DFT results

crystal & symmetry & theory & electric field gradient V_zz at Ac [×10²¹ V/m²] & quadrupole asymmetry parameter for actinium \\
\hline
rhombohedral Rb4Ac3PuTe8 & R-3m, rhombohedral & r²SCAN+rVV10 & 6.22 & 0.39 \\